{"compound": "a-Si–C–H (36 at.% Si, 52 at.% C and 12 at.% H, mass density 2.365 g cm⁻³)", "method": "r2SCAN+rVV10", "remark": "a learned potential made the glass", "vibrational entropy at 300 K [k_B per atom]": 1.115, "vibrational zero-point energy [meV/atom]": 129}
{"compound": "a-Se₀.₆₆₆₇Ge₀.₃₃₃₃", "method": "r2SCAN+rVV10", "remark": "a learned potential made the glass", "vibrational entropy at 300 K [k_B per atom]": 4.76, "vibrational zero-point energy [meV/atom]": 28.9}